## C12H8Ag3N3O7 in P-1
r²SCAN+rVV10 results
shear modulus: 10.4 GPa
Young's modulus: 27.6 GPa
Poisson ratio: 0.33
density: 2.92 g/cm³
hydrostatic bulk modulus: 18.4 GPa
universal anisotropy index: 9.1

## film of tetragonal tungsten disilicide (001) on cubic tantalum nitride (100)
r²SCAN+rVV10 results
work of separation: 3.43 J/m²
shortest distance across: 1.78 Å
contact potential: 1.52 eV

## ScBaSe₂ in R-3m
HSE06 results
volume: 26.5 Å³ per atom

## In₄GeTe₄ in Pa-3
r²SCAN+rVV10 results
shear modulus: 12 GPa
Young's modulus: 31 GPa

## barium molybdate(VI) in I4₁/amd, (110) face, 2 O termination above BaMo
r2SCAN results
outer atoms move out from slab middle (O): -0.03 Å

## strontium zirconium trioxide in P2₁/m
AM05 results
computed band gap: 3.98 eV

## ordered KTe₀.₅Se₁.₅ in Cc, constrained to the K₂TeS₃ lattice
PBEsol results
static permittivity: 10.6

## ordered Cs₀.₅K₁.₅CdH₄ in P-3m1
r²SCAN+SOC results
r2SCAN gap with the coupling: 3.06 eV

## HfCo4Al8 in I4/mmm
r2SCAN results
shear modulus: 103 GPa
Young's modulus: 253 GPa
Poisson ratio: 0.23
density: 5.99 g/cm³
hydrostatic bulk modulus: 158 GPa
universal anisotropy index: 0.22

## Li2SnTeO6 in Pnn2
r2SCAN results
energy above hull: 0.0 meV/atom
cohesive energy: 4.32 eV/atom
density: 5.41 g/cm³
formation energy with spin-orbit coupling: -1.737 eV/atom

## La₈Ge₃Te₄S in R-3m
r²SCAN+rVV10 results
electrons per atom (filled shells, Ge 4p): 3.0
band centre from the Fermi level (filled shells, Ge 4p): -1.36 eV
electrons per atom (filled shells, Te 5s): 1.6
band centre from the Fermi level (filled shells, Te 5s): -11.77 eV
electrons per atom (filled shells, Te 5p): 4.4
band centre from the Fermi level (filled shells, Te 5p): -3.49 eV

## ordered Sn₀.₅Ge₀.₅S₀.₂₅Se₀.₅Te₀.₂₅ in Pmm2
PET-MAD-S 1.6 (machine-learned potential) results
lowest optical phonon at the zone centre (negative if imaginary): -133.6 cm⁻¹